1. V$_3$W [Cmcm]: r2SCAN meta-GGA volume 14.0 Å³/atom
2. LaMn6Sn6 [P6/mmm]: r2SCAN meta-GGA volume 20.6 Å³/atom
3. NbTaC2 [R-3m]: HSE06 hybrid DFT volume 11.0 Å³/atom
4. HfTiInC [P6$_3$mc]: r2SCAN meta-GGA volume 16.3 Å³/atom
5. LaYV$_2$O$_8$ [I-4m2], 3 GPa: TM volume 13.9 Å³/atom
6. CaScPt$_2$Ga$_4$ [Amm2]: r2SCAN meta-GGA volume 17.7 Å³/atom
7. BaFeCoO6 [P312], at 1.5 GPa: vdW-DF-cx volume 13.0 Å³/atom
8. K2NaLiZn2Te4 [C222]: r2SCAN meta-GGA volume 30.1 Å³/atom
9. CoRhNi$_4$Al$_8$ [P2/m]: MACE-MPA-0 (machine-learned potential) volume 13.5 Å³/atom
10. HgSnZnSe$_3$ [P3m1]: r2SCAN meta-GGA volume 23.0 Å³/atom
11. Ca$_3$In$_2$O$_6$ [I4/mmm]: DFT (PBEsol) volume 14.4 Å³/atom
12. TiNb$_2$WP$_4$ [Pmm2]: HSE06 hybrid DFT volume 15.1 Å³/atom
13. Sr$_2$AuCuAs$_2$ [P-6m2]: PET-MAD-S 1.6 (machine-learned potential) volume 23.6 Å³/atom
14. SrLaMg6 [Amm2]: r2SCAN meta-GGA volume 28.8 Å³/atom
15. Sc$_x$Zr$_{1-x}$Ni$_2$Sn (x = 0.25) [Fm-3m], random alloy: r2SCAN meta-GGA volume 15.3 Å³/atom
16. Na$_3$Pa$_2$TiSe$_6$ [C2/m]: r2SCAN meta-GGA volume 24.7 Å³/atom
17. Rb3Sr2US6 [C2/m]: r2SCAN+rVV10 volume 29.4 Å³/atom
18. WRu2Zn [Fm-3m], at 5 GPa: LAK volume 14.2 Å³/atom
19. Y$_2$UPuP$_4$ [P2/m]: r2SCAN meta-GGA volume 23.2 Å³/atom
20. CuIn$_2$Te$_4$ [C2/m]: r2SCAN+rVV10 volume 29.6 Å³/atom
21. SrCuIn [C2/m]: r2SCAN+SOC volume 25.5 Å³/atom
22. GeSe2 [P41212]: AM05 volume 27.8 Å³/atom
23. CaFe6Ge6 [P6/mmm]: r2SCAN meta-GGA volume 14.3 Å³/atom
24. TiAu$_2$Al [P4/mmm]: SevenNet-l3i5 (machine-learned potential) (remark: doubtful: it relaxed to a cell whose proportions differ from the given one's by over 8%) volume 16.9 Å³/atom